AsO2Cl3 (C2/c, monoclinic)
functional: r2SCAN+D4
formation energy: -0.61 eV per atom

LiLuCo2B8 (Amm2)
functional: GGA-PBEsol
PBEsol orientation-averaged coefficient of linear thermal expansion α at 300 K in the full quasiharmonic approximation: 6.9 ppm/K
PBEsol percentage of the other modes' thermal expansion cancelled at 300 K by phonons that stiffen on expansion: 0.0 %